DFT results

- AgCr2CuSe8Sn2 [Imm2, orthorhombic]: PBEsol unit cell volume (Z = 2) 623.7 Å³, volume per atom 22.28 Å³
- potassium silver oxide (KAgO) [I4/mmm, tetragonal]: r2SCAN volume of the conventional unit cell (Z = 8) 528.0 Å³
- vanadium tribromide [C2/m, monoclinic]: r2SCAN+U volume of the unit cell (Z = 4) 473.8 Å³, volume per atom 29.61 Å³
- Hf9Pb4C6 [P-3m1]: r2SCAN+rVV10 unit cell volume (19 atoms) 320.7 Å³
- zinc titanium lead oxide (Zn2TiPbO6) [R3, rhombohedral]: r2SCAN unit cell volume (hexagonal axes) 336.5 Å³, number of formula units Z 3
- calcium tantalum oxynitride [Pmc21, orthorhombic]: r2SCAN+rVV10 volume of the conventional unit cell (20 atoms) 243.2 Å³, volume per atom 12.16 Å³
- As2Bi4Se3 [P-3m1, trigonal]: LDA volume of the conventional unit cell (9 atoms) 239.5 Å³
- GeO4Sn [P2/c, monoclinic]: PET-OMAD-S (machine-learned potential) cell volume 126.2 Å³, number of atoms in the cell 12
- barium niobium vanadium oxide (BaNbVO6) [Pc, monoclinic]: r2SCAN unit-cell volume 240.5 Å³, number of formula units Z 2
- mercury magnesium selenide (Hg2Mg3Se5) [R3m, rhombohedral]: PBEsol conventional cell volume (hexagonal axes, 30 atoms) 819.3 Å³
- GeHf3Si2V3 [P-62m, hexagonal]: PET-OMat-S (machine-learned potential) volume of the unit cell (Z = 1) 147.0 Å³
- AlO7Si2Y [C2, monoclinic]: SevenNet-l3i5 (machine-learned potential) unit cell volume (22 atoms) 247.8 Å³
- KY2CuS4 [C2/m]: r2SCAN unit cell volume 736.3 Å³, number of atoms in the cell 32, volume per atom 23.01 Å³
- Cd5HgS2Te4 [P3m1, trigonal]: PBEsol cell volume V (Z = 1) 372.2 Å³
- C2NbPTa2 [Pm, monoclinic]: r2SCAN volume of the unit cell (Z = 1) 83.58 Å³
- Al2Ga3P3Sb2 [Cm, monoclinic]: r2SCAN unit cell volume 473.9 Å³, number of atoms in the cell 20
- Ta-Mn compound TaMn5 [Cmmm, orthorhombic]: r2SCAN (remark: doubtful) volume of the conventional unit cell 158.1 Å³, number of atoms in the cell 12, volume per atom 13.17 Å³
- Lu3TeS2Br3 [P21/m]: r2SCAN+D4 volume of the unit cell 544.5 Å³, number of formula units Z 2
- Na2O12Sc2SnTi3 [R3, rhombohedral]: r2SCAN unit-cell volume (hexagonal axes, Z = 3) 671.5 Å³
- Fe-Co compound Fe5Co4 [I4/mmm, tetragonal]: r2SCAN cell volume (18 atoms) 206.3 Å³
- V-Mn-Fe-Ga compound VMnFeGa [F-43m, cubic]: PBEsol cell volume 183.8 Å³, number of formula units Z 4
- magnesium cadmium telluride (MgCdTe2) [P-4m2, tetragonal]: PET-MAD-S 1.6 (machine-learned potential) unit cell volume 137.6 Å³, number of atoms in the cell 4
- AgAs2La2S [C2/m, monoclinic]: HSE06 conventional cell volume (24 atoms) 605.0 Å³
- KNaSSe [P3m1, trigonal]: PBEsol volume of the conventional unit cell 110.5 Å³, number of formula units Z 1
- sodium copper cadmium iodide (NaCuCdI4) [I-4, tetragonal]: r2SCAN unit-cell volume 548.7 Å³, number of atoms in the cell 14
- HP2-SiS2 [P21/c]: r2SCAN unit cell volume (Z = 12) 820.1 Å³
- lanthanum orthoferrite [Pm-3m, cubic]: r2SCAN (remark: doubtful) unit-cell volume 58.57 Å³, number of atoms in the cell 5, volume per atom 11.71 Å³
- CdHgMg2SeTe3 [P1, triclinic]: r2SCAN volume of the unit cell (8 atoms) 261.5 Å³
- InGa5Te4 [Cm]: LDA cell volume V 489.9 Å³, number of formula units Z 2, volume per atom 24.50 Å³
- MgPb2SnS4 [P2/m]: HSE06 unit cell volume 190.8 Å³, number of formula units Z 1, volume per atom 23.86 Å³
- calcium magnesium vanadium iodide (CaMgVI6) [P312, trigonal]: LDA cell volume V (9 atoms) 302.2 Å³
- InAlP2 [R3m]: PBE volume of the conventional unit cell (hexagonal axes) 1130 Å³, number of formula units Z 12